Compound & Symmetry & Functional & r²SCAN orientation-averaged coefficient of linear thermal expansion at 300 K [×10⁻⁶ K⁻¹] & Mean α$_{L}$ (r²SCAN, 300–1000 K) [×10⁻⁶ K⁻¹] & r2SCAN Grüneisen parameter γ at 300 K & r2SCAN thermal pressure coefficient at 300 K [MPa/K] \\
\hline
Al$_{3}$Pd$_{4}$Ge & R3, #146 & r²SCAN, quasi-harmonic to first order & 12.1 & 12.7 & 2.16 & 5.70 \\